compound; symmetry; case; functional; remark; result
Tc2P3; C2/m; holes; r2SCAN with spin–orbit coupling; The undoped crystal's own electrons and holes change the coefficient by 10 μV/K or more up to 10²¹ per cm³ at 300 K, up to 10²¹ at 600 K and up to 10²¹ at 900 K, and the second set's often at heavier doping and lower temperature too. Those values hang on the overlap, and on giving electrons and holes the same relaxation time. r2SCAN can close a real gap. HSE06 gives these bands no gap; "Seebeck coefficient at 600 K (doping 1e+18 per cm³) 8 μV/K; Seebeck coefficient at 600 K (doping 1e+19 per cm³) 8 μV/K; Seebeck coefficient at 600 K (doping 1e+20 per cm³) 8 μV/K; Seebeck coefficient at 600 K (doping 1e+21 per cm³) 8 μV/K"
a-Te₀.₈₁Se₀.₁₄As₀.₀₅; -; -; r2SCAN+rVV10; a learned potential made the glass; "density 5.558 g/cm³; Young's modulus 19.648 GPa; mean coordination 2.321; mean bond length 2.775 Å; formation energy 0.114 eV/atom"
Zn₃Au₄Cu₂; C2/m, No. 12; -; r2SCAN; -; "interband ε2 (3 eV) 9.8; interband ε2 (5 eV) 4.8"
Hf₄BP₃; Pm3̄m, No. 221; -; MS1; -; density of states within about 0.2 eV of the Fermi level 0.338 states/eV per atom